DFT results

We ran r²SCAN+rVV10 on La2YBi3 (Immm) and found that its reflectance at 450 nm is 41 %, its reflectance at 550 nm is 39 %, its reflectance at 633 nm is 39 % and its reflectance at 650 nm is 38 %. When GeSbTe3 (R-3) (at 300 K) is calculated with r²SCAN+rVV10, the median group speed of heat-carrying modes in the direction of best heat conduction is 1.2 km/s and the median relaxation time of heat-carrying phonons along the highest-κ direction is 17 ps. We ran HSE06 on KNaNbO₆Ta (#47) and found that its average nearest-neighbor distance around Ta (CN = 6) is 1.982 Å. When K₅S₆V₂ (#15) is calculated with r²SCAN+rVV10, the volume per atom is 28.9 Å^3/atom. When CoHf₂Zr (#63) is calculated with r2SCAN, the DOS(EF) is 1.10 per eV per atom. We ran r2SCAN on VCoAs (Pnma) and found that its largest spin magnetic moment in an atom-centered sphere is 1.70 μ_B and its altermagnetic stabilisation energy, min E_other − min EAM is -79 meV per magnetic atom. We ran HSE06 on NpPdRbSe₃ (#11) and found that its calculated E_gap is 0.00 eV. When a randomly mixed alloy of Zr₀.₈₅₇W₀.₁₄₃S₂ (#164) is calculated with HSE06, the calculated E_gap is 0.72 eV.